Calculated properties

| compound | symmetry | functional | result |
|---|---|---|---|
| TiAgInSn | Pmmm | r2SCAN+SOC | cell volume (4 atoms) 78.14 Å³ |
| rhombohedral MgCd₂Zn₃O₆ | R3 | SevenNet-0 (machine-learned potential) | volume of the unit cell (hexagonal axes, Z = 3) 497.6 Å³ |
| Ca2Mg3Cu2 | C2/m | r2SCAN meta-GGA | unit cell volume (14 atoms) 319.3 Å³ |
| bcc niobium | - | r2SCAN, at 300 K with vibrations | cell volume (2 atoms) 36.30 Å³ |